Simulation summary

ZnNiPd<sub>6</sub> [P4/mmm] | PBEsol | net moment per formula unit: 0.30 μB